With r2SCAN+U, we obtain for CaCr₂P₄O₁₄ in P1 an electric field gradient Vzz at Ca of 2.84 ×10²¹ V/m², a quadrupole asymmetry parameter for calcium of 0.98, a magnitude of CQ(Ca) of 2.80 MHz and a highest zero-field quadrupole resonance frequency of the Ca nuclei of 0.538 MHz.
Calculations on the rhombohedral RbSmO₂(0001)/trigonal La₂O₃(0001) heterojunction, fit 2 with r2SCAN+rVV10 with HSE06 band edges (remark: 4f levels left out) yield a valence band offset Ev(film) − Ev(substrate) of 3.78 eV and a conduction band offset Ec(film) − Ec(substrate) of 3.39 eV.
With r2SCAN+rVV10, we obtain for Sn₇MoMg₈Sb₁₆ in P4̄ a ΔEf of -0.12 eV per atom.
With r2SCAN+rVV10, we obtain for melt-quenched amorphous Si:H (31 at.% H, ρ = 1.891 g/cm³) (remark: a learned potential made the glass) a pressure in the simulation cell of 0.2 GPa.
Calculations on Hf2Zr2CN3 in P3m1 (at 4.5 GPa) with r²SCAN yield a mean atomic volume of 11.8 Å³/atom.
Calculations on C₈H₈Cu₃Na₂O₁₆ in P1̄ with HSE06 yield a largest magnitude of the magnetisation integrated over one Cu-centred atomic sphere of 0.77 Bohr magnetons.
Calculations on Y₂LaP₃ in Immm with r²SCAN yield an ε′(633 nm) of 8.2 and an imaginary relative permittivity (2nk) at 633 nm of 9.3.
Calculations on C9H16O5Si2 in C2/c with r2SCAN + SOC yield a magnitude of the valence-band spin splitting of 0.00 meV, a k-linear spin-splitting coefficient of the valence band of 0.00 eV Å, a conduction-band spin splitting Δc of 0.00 meV and a k-linear conduction-band spin-splitting coefficient of 0.00 eV Å.
With r²SCAN, we obtain for VSbO₄ in Pnna a frequency of the most intense IR-active phonon of 572 cm^-1, an intensity of the strongest IR band of 1640 km/mol, a total infrared intensity of 9269 km/mol and a highest longitudinal-optic (LO) polar mode frequency of 896 cm^-1.
Calculations on YMoN3 in Pna21 with HSE06 yield a calculated Eg of 2.09 eV.
Calculations on an antimony atom occupying a tellurium lattice site in Sc₂Te₃ in Fddd (Wyck. 32h, x/a = 0.12, y/b = 0.37, z/c = 0.54) with r2SCAN+rVV10 with HSE06 band edges yield an ε(1-/0) − Ev of 0.01 eV and an Ec − ε(1-/0) of 0.59 eV.
With r²SCAN, we obtain for In₂AuSc in I4/mmm an average Sc Bader charge of 1.51 e, an average Au Bader charge of -1.11 e and an average In Bader charge of -0.20 e.
With r2SCAN+U, we obtain for PuTlCl₅ in C2/c a 6s-projected electron count per Tl site in the occupied bands of 2.0, an occupied Tl 6s band center relative to the valence band maximum of -2.69 eV, a 6p-projected electron count per Tl site in the occupied bands of 0.6, a 6d-projected electron count per Pu site in the occupied bands of 2.2, a 5f-projected electron count per Pu site in the occupied bands of 4.8 and an occupied Pu 5f band center relative to the valence band maximum of -1.73 eV.
With HSE06, we obtain for Ge₅F₁₂ in P2₁/c a calculated minimum direct band gap of 5.86 eV and a calculated SOC-corrected band gap of 5.79 eV.
With r²SCAN, we obtain for ZnCd₂SeTe₂ in Cm a calculated minimum direct band gap of 1.149 eV.
With HSE06, we obtain for CaMoB₂O₆ in C2/c a calculated Eg of 2.09 eV.
With r²SCAN, we obtain for AlBiO₃ in Pnma a magnitude of CQ(Al) of 0.260 MHz and a highest zero-field quadrupole resonance frequency of the Al nuclei of 0.070 MHz.
With r²SCAN, we obtain for Zr₂HfMg₂ in I4/mmm a current spin polarization P (majority minus minority) of 0.00 %, a smallest principal value of the plasma frequency tensor of 2.94 eV, a maximum directional plasma frequency ωp,max of 4.25 eV, an electron mean free path–resistivity product λρ_0 of 15.7 10⁻¹⁶ Ω m², a ρλ along the best axis of 12.8 10⁻¹⁶ Ω m² and a ρ0λ along the worst transport axis of 28.5 10⁻¹⁶ Ω m².
Calculations on AgCu₂Pt₉ in P4/mmm with r²SCAN yield an average Pt Bader charge of -0.15 e, an average Cu Bader charge of 0.51 e and an average Ag Bader charge of 0.34 e.
Calculations on Re₂V₂Ta in I4/mmm (ISPIN = 1) with r²SCAN yield a ΔEf of -0.41 eV per atom.
With PBEsol+DMFT, we obtain for Pd₂Co₄Fe₂Mn in P3m1 a highest long-lived on-site d-electron moment in the paramagnetic (PM) phase of 2.141 Bohr magnetons and a highest instantaneous on-site magnetic moment of the d electrons of 2.685 Bohr magnetons.
Calculations on Ba₆Na in P1̄ with r²SCAN yield a plasma frequency of 1.52 eV, a vF,rms of 2.62 ×10⁵ m/s, a bulk resistivity × electron mean free path of 61.2 ×10⁻¹⁶ Ω m², a lowest plasma frequency ωp of 1.40 eV, a Drude plasma energy (maximum over directions) of 1.62 eV and an electrical resistivity times electron mean free path (ρ·λ) for transport along the best axis of 57.7 ×10⁻¹⁶ Ω m².
With r2SCAN + SOC, we obtain for Co₂CaP₂ in I4/mmm a spin contribution to the magnetization of 0.23 T.
With PBE, we obtain for ScCu2 in I4/mmm a ΔEf of -0.27 eV per atom.